Calculated properties

formula, symmetry, system, theory, result
CaPdPtGe₂, #119, -, r²SCAN, elastic stiffness C11 152 GPa; elastic stiffness C12 52.2 GPa; elastic stiffness C13 85.6 GPa; elastic stiffness C33 157 GPa; elastic stiffness C44 36.2 GPa; elastic stiffness C66 6.5 GPa
KMgI₂Cl, #11, -, r²SCAN+rVV10, energy above hull (E_hull) 62 meV per atom; cohesive energy 3.04 eV/atom; density 3.47 g/cc; formation energy per atom including spin-orbit coupling -1.640 eV/atom
Pt₅ZnTe, #123, -, r²SCAN, L* (CIELAB colour) 87; CIE a* -2; color parameter b* 8; C* (CIELAB color) 8
SrCaTiO4, I4mm, -, r²SCAN, bandgap pressure coefficient α_P 12.3 meV/GPa; theoretical volumetric deformation potential of the energy gap -1.81 eV; bulk modulus of elasticity 147 GPa
Zr₂CN, #123, -, r²SCAN, 4d-projected electron count per Zr site in the occupied bands 2.6; mean energy of the filled zirconium 4d states measured from the Fermi level -4.03 eV; 2p-projected electron count per C site in the occupied bands 3.3; mean energy of the filled carbon 2p states measured from the Fermi level -3.46 eV; 2p-projected electron count per N site in the occupied bands 4.1; mean energy of the filled nitrogen 2p states measured from the Fermi level -4.85 eV
SrScMgPt2, I-4m2, -, r²SCAN, "ε″ (interband, 3 eV) 11; ε″ (interband, 5 eV) 7.5"
Ba3AsOCl, P21/m, -, r²SCAN+rVV10, average QTAIM atomic volume of Ba 29.5 Å^3; average QTAIM atomic volume of As 44.2 Å^3; average QTAIM atomic volume of O 18.4 Å^3; average QTAIM atomic volume of Cl 38.6 Å^3
Gd₃Rh₂Ag, #123, gadolinium-155 Mössbauer spectra, r²SCAN, mean isomer shift δ with respect to a source in SmPd₃ 0.09 mm/s
PtIrBr₇, #2, -, r²SCAN+rVV10, density 6.46 g/cc; energy above the convex hull of competing phases 3 meV per atom; cohesive energy 3.02 eV/atom
orthorhombic perovskite BaTiO₃(010) grown on cubic GaN(110), -, -, r²SCAN+rVV10 with HSE06 band edges, ΔE_v (film relative to the substrate) -1.87 eV; ΔE_c (film relative to the substrate) -1.36 eV
EuY₃(PO₄)₄, #8, -, r²SCAN, ΔE to next VB (same spin) 0.00 eV
ZrF4, Ccce, -, r²SCAN + spin-orbit coupling, r2SCAN-calculated gap including spin-orbit effects 6.25 eV